{"compound": "epsilon-Cu15Si4", "method": "r2SCAN", "imaginary part of the interband dielectric function at 0.5 eV": 119, "imaginary part of the interband dielectric function at 0.75 eV": 77, "imaginary part of the interband dielectric function at 1 eV": 46, "imaginary part of the interband dielectric function at 1.25 eV": 26, "imaginary part of the interband dielectric function at 1.5 eV": 18, "imaginary part of the interband dielectric function at 2 eV": 16}